DFT results

SevenNet-0 (machine-learned potential) run on tetragonal CaBi4O6Br2 in #139 (remark: doubtful: it includes the strain energy of another functional's geometry) finished: ΔEf = -1.48 eV atom⁻¹
r²SCAN run on tetragonal Ba4CaTi5O15 in #123 finished: ΔEf = -3.39 eV atom⁻¹